First-principles data

## CaZnSn (P6₃mc)
DFT-r2SCAN results
electronic heat capacity: 0.3 J/(mol K)